Cs5PtSb2 (space group R-3m) by r2SCAN+rVV10 -> computed band gap 0.0 eV